Simulation summary

Sc₄AgRh₃ (space group Im-3m)
functional: DFT-PBEsol
linear CTE α_avg (300 K): 10.62 ×10⁻⁶ K⁻¹
Grüneisen γ(300 K): 1.847
C_p at 300 K: 195.12 J/(mol K)
standard entropy at 298.15 K: 274.64 J/(mol K)

Hf₃TiH₈ (space group I4/mmm)
functional: PET-OMAD-S (machine-learned potential)
linear CTE α_avg (300 K): 6.409 ×10⁻⁶ K⁻¹
Grüneisen γ(300 K): 1.284
C_p at 300 K: 118.58 J/(mol K)
standard entropy at 298.15 K: 157.7 J/(mol K)